Calculated properties

Crystal & Symmetry & Case & Theory & Remark & Result & experiment \\
\hline
Sr4O(SeO3)Se2 & No. 6 & excess electron self-trapped as a small polaron & DFT (r2SCAN) & - & polaron binding energy 0.39 eV; level position below the CBM 2.18 eV; lattice deformation energy 1.79 eV; hopping energy barrier E_hop 0.27 eV & - \\
kesterite-type Cu2ZnSnSe4 & - & V_{Sn} defect, in the growth that favours it most & r2SCAN with HSE06 band edges & - & formation energy (charge -4, Fermi level at VBM) 6.50 eV & - \\
CaHfN2 & No. 122 & - & DFT (r2SCAN) & - & cell volume per atom 16.4 Å3/atom & - \\
Nb2BS MAX phase & - & - & DFT (r2SCAN) & - & worst-axis ρ0λ 17.9 ×10⁻¹⁶ Ω m² & - \\
Nb2O5 & No. 1 & H_{i} defect, in the growth that favours it most & r2SCAN with HSE06 band edges & - & ΔHf (EF = E_VBM + Eg/2) -1.11 eV & - \\
zinc-blende GaAs & - & (Be_{Ga}–Ga_{As}) defect complex & hybrid DFT (HSE06) & - & transition level ε(+/0) measured from the VBM 0.09 eV; donor ionization energy (+/0) 1.26 eV; acceptor ionization energy (0/-) 0.32 eV; transition level ε(0/-) measured down from the CBM 1.02 eV; transition level ε(-/2-) measured from the VBM 1.18 eV; transition level ε(-/2-) measured down from the CBM 0.17 eV & - \\
Au3GaSb & No. 11 & - & DFT (r2SCAN) & - & real part of the relative permittivity at 633 nm -7.1; imaginary part of the relative permittivity at 633 nm 19 & - \\
Sc4RuPd & No. 123 & - & DFT (r2SCAN) & - & crystal density 5.43 g/cm3 & - \\
BeGeN2 & No. 122 & V_{Be} defect & r2SCAN with HSE06 band edges & - & transition level ε(3+/2+) measured from the VBM 0.15 eV; transition level ε(3+/2+) measured down from the CBM 4.31 eV; transition level ε(2+/+) measured from the VBM 0.44 eV; transition level ε(2+/+) measured down from the CBM 4.02 eV; transition level ε(+/0) measured from the VBM 1.01 eV; donor ionization energy (+/0) 3.45 eV & - \\
Rb3Ru2O8 & R-3m & - & hybrid DFT (HSE06) & - & theoretical bandgap energy 0.12 eV & - \\
B2 MgAg & Pm-3m & - & DFT (r2SCAN) & - & λe-ph 0.24; relative contribution of the three lowest phonon branches to λ 67 %; superconducting transition temperature 0.00 K; superconducting Tc from anisotropic theory 0.00 K; phonon-enhanced Sommerfeld coefficient 1.6 mJ/(K² mol of formula units); total DOS at the Fermi level (both spins) 0.27 per eV per atom & - \\
AgCuInGaTe4 & No. 82 & CB electrons & r2SCAN with spin–orbit coupling & The undoped crystal's own electrons and holes change the coefficient by 10 μV/K or more up to 10¹⁸ per cm³ at 900 K, and the second set's often at heavier doping and lower temperature too. Those values hang on the gap, and on giving electrons and holes the same relaxation time. r2SCAN usually makes a gap too narrow. HSE06 gives these bands a gap of 0.90 eV & (S²σ/τ)_max at T = 300 K subject to abs(S) ≥ 100 μV/K 0.89 ×10¹⁰ W/(m K² s); (S²σ/τ)_max at T = 600 K subject to abs(S) ≥ 100 μV/K 8.4 ×10¹⁰ W/(m K² s) & - \\
Lu2WO6 & No. 13 & neutral V_{W} defect, W-rich & DFT (r2SCAN) & - & formation energy of the unrelaxed defect 18.83 eV; total magnetic moment change ΔM 0.0 μB & - \\
P63/mmc Cr2AlC(0001) on P2/c LuTaO4(010) & - & - & r2SCAN+rVV10 & - & shortest interfacial contact distance 1.91 Å; potential step due to the interface dipole 0.32 eV & - \\
RbCaAs & No. 129 & at 600 K & r2SCAN+rVV10 & - & 3rd-order/2nd-order force ratio in percent for thermal displacements with classical statistics 28; percentage of the inverse lifetime of heat-carrying phonons due to four-phonon collisions 26; Wigner coherence term as a percentage of total κL 12 & - \\
LiTlO & No. 59 & - & r2SCAN+rVV10 & - & zz component of the Li electric-field-gradient tensor in its principal axis system -0.191 ×10²¹ V/m²; EFG asymmetry (Li) 0.21; magnitude of CQ(Li) 0.185 MHz; frequency of the uppermost Li NQR line 0.093 MHz; zz component of the Tl electric-field-gradient tensor in its principal axis system 42.0 ×10²¹ V/m²; EFG asymmetry (Tl) 0.51 & - \\
AgSbSe3 & No. 12 & - & r2SCAN+rVV10 & - & density of states at the Fermi level with spin-orbit coupling 0.57 per eV per atom & - \\
CrFe2Ru & No. 123 & - & DFT (r2SCAN) & - & interband ε2 at 0.5 eV 50; interband ε2 at 0.75 eV 32; interband ε2 at 1 eV 25; interband ε2 at 1.25 eV 29; interband ε2 at 1.5 eV 31; interband ε2 at 2 eV 38 & - \\
MgZn2As2 & No. 164 & - & r2SCAN with spin–orbit coupling & The undoped crystal's own electrons and holes change the coefficient by 10 μV/K or more up to 10¹⁹ per cm³ at 600 K and up to 10²⁰ at 900 K, and the second set's often at heavier doping and lower temperature too. Those values, of which some even have their sign reversed, hang on the gap, and on giving electrons and holes the same relaxation time. r2SCAN usually makes a gap too narrow. HSE06 gives these bands a gap of 0.58 eV & intrinsic S at 300 K -485 uV/K; intrinsic S at 600 K -297 uV/K; intrinsic S at 900 K -225 uV/K & - \\
half-Heusler TiCoAs & - & - & DFT (PBEsol) & - & effective mass of electrons 2.71 m_e & - \\
Mg2Sn2STe3 & No. 99 & - & DFT (r2SCAN) & - & cell volume per atom 27.9 Å3/atom & - \\
LiPbP3O9 & No. 2 & at 300 K & DFT (r2SCAN) & - & κph 1.3 W/m·K; lattice thermal conductivity κl in the absence of isotopic disorder 1.3 W/m·K; lattice thermal conductivity including grain-boundary scattering (100 nm grains) 1.2 W/m·K; CV 2.13 MJ/(m³ K) & - \\
FeGa3(001)/Cu2CdSiTe4(001) interface & - & - & r2SCAN+rVV10 with HSE06 band edges & - & valence band offset (FeGa3 relative to Cu2CdSiTe4) 0.421 eV; conduction band offset (FeGa3 relative to Cu2CdSiTe4) 0.202 eV & - \\
RbIrF5 & No. 15 & - & DFT (r2SCAN) & - & zz component of the Rb electric-field-gradient tensor in its principal axis system 1.13 ×10²¹ V/m²; EFG asymmetry (Rb) 0.65; magnitude of CQ(Rb) 3.65 MHz; frequency of the uppermost Rb NQR line 1.95 MHz & - \\
BiMgIrO6 & P-31c & - & DFT (r2SCAN) & - & largest local spin moment inside an integration sphere 0.82 μB & - \\
TiNbGe2Sb2 & P4mm & - & DFT (r2SCAN) & - & Bader volume averaged over Ti sites 10.9 Å3; Bader volume averaged over Nb sites 15.3 Å3; Bader volume averaged over Ge sites 18.5 Å3; Bader volume averaged over Sb sites 25.3 Å3 & - \\
Cu3TaS4(110)/BP(110) interface & - & - & r2SCAN+rVV10 with HSE06 band edges & - & valence band offset (Cu3TaS4 relative to BP) -0.504 eV; conduction band offset (Cu3TaS4 relative to BP) 0.393 eV & - \\
VMo3S7Se & P3m1 & - & HSE06+D3(BJ) & doubtful & theoretical bandgap energy 0.28 eV & - \\
GaAlAs2 & P3m1 & +0.5% biaxial strain in the (0001) plane & DFT (PBEsol) & - & softest optical mode frequency at q = 0 (negative if unstable) 61.90 1/cm; lattice thermal conductivity at 300 K, averaged over x, y and z 33.79 W/m·K; κ_lat ⊥ c at 300 K 35.67 W/m·K; isotropic average of the lattice thermal conductivity tensor at 300 K in the absence of isotopic disorder 34.23 W/m·K & unstrained Al0.5Ga0.5As (alloy, F-43m): thermal conductivity 11 W/(m K) (alloy) \\
Ba2Ag3SnBi4 & P-4m2 & - & r2SCAN+rVV10 & - & interband ε2 at 0.5 eV 31; interband ε2 at 0.75 eV 16; interband ε2 at 1 eV 12; interband ε2 at 1.25 eV 14; interband ε2 at 1.5 eV 16; interband ε2 at 2 eV 20 & - \\
RbAlSi3O8 & No. 2 & - & DFT (r2SCAN) & - & ΔHf -3.05 eV atom⁻¹ & - \\
HoRh3B & No. 221 & - & DFT (r2SCAN) & - & real part of the relative permittivity at 633 nm 14; imaginary part of the relative permittivity at 633 nm 27 & - \\